Calculated properties

r²SCAN+rVV10 predicts that Cd4AsPI2 [I-42m] has a cell volume V (Z = 2) of 514.9 Å³ and a volume per atom of 32.18 Å³.
r²SCAN gives Hf2TaAuB4 [P-6m2] a cell volume V (Z = 1) of 96.08 Å³.
r²SCAN gives PdAuNiSn2 [P3m1] a cell volume V (5 atoms) of 92.01 Å³.
r²SCAN gives Sr3CaHg2Ge2 [P-4m2] a cell volume V of 228.5 Å³ and a number of formula units Z of 1.
r²SCAN+rVV10 gives CaAl2Te4 [C2/c] a cell volume V of 1893 Å³ and a number of atoms in the cell of 56.
HSE12s predicts that SrAgZnSi2 [I-4m2] has a cell volume V of 198.8 Å³ and a number of atoms in the cell of 10.
r²SCAN gives RbAgCu2F6 [P4/nbm] a cell volume V of 264.6 Å³ and a number of atoms in the cell of 20.
GGA-PBEsol gives SrCaTi2O6 [Imm2] a cell volume V of 230.0 Å³, a number of atoms in the cell of 20 and a volume per atom of 11.50 Å³.
r²SCAN+D3(BJ) gives C10H6As4O4 [Fmmm] (remark: doubtful) a cell volume V of 1414 Å³, a number of atoms in the cell of 96 and a volume per atom of 14.73 Å³.
GGA-PBEsol gives RhCoAl2 [P4/mmm] a cell volume V of 196.2 Å³, a number of atoms in the cell of 16 and a volume per atom of 12.26 Å³.
r²SCAN gives Y4Ga2N [I4/mmm] a cell volume V (Z = 2) of 326.2 Å³ and a volume per atom of 23.30 Å³.
DFT-LDA predicts that Ca2PtIn [P4/mmm] has a cell volume V of 90.45 Å³, a number of atoms in the cell of 4 and a volume per atom of 22.61 Å³.